DFT results

Formula & Theory & Result \\
\hline
WC (10$\bar{1}$0) (P$\bar{6}$m2)/BaWO$_4$ (001) (I4$_1$/a) junction & r2SCAN+rVV10 & shortest distance across 2.84 Å; interface dipole 0.362 eV \\
P21/m MoTe2(001) on I4/mmm Na2HgO2(001) & r2SCAN+rVV10 & shortest distance across 3.13 Å; interface dipole 1.07 eV \\
CoSi (100) (P2$_1$3)/MgF$_2$ (100) (P4$_2$/mnm) junction & r2SCAN+rVV10 & shortest distance across 2.11 Å; interface dipole 0.01 eV \\
HfW$_2$ (111) (Fd$\bar{3}$m)/CaMg$_2$Sb$_2$ (0001) (P$\bar{3}$m1) junction & r2SCAN+rVV10 & shortest distance across 2.79 Å; interface dipole 2.26 eV \\
I4/mmm TiH2(112) on Fm-3m PbS(100) & r2SCAN+rVV10 & shortest distance across 2.46 Å \\
TiC (100) (Fm$\bar{3}$m)/CdSe (100) (F$\bar{4}$3m) junction & r2SCAN+rVV10 & shortest distance across 2.33 Å; interface dipole -0.401 eV \\
ZrSiSe (001) (P4/nmm)/CdS (100) (F$\bar{4}$3m) junction & r2SCAN+rVV10 & shortest distance across 2.99 Å; interface dipole -0.43 eV \\
Zr$_3$O (11$\bar{2}$3) (R$\bar{3}$c)/BeTe (110) (F$\bar{4}$3m) junction & r2SCAN+rVV10 & shortest distance across 2.56 Å; interface dipole -0.31 eV \\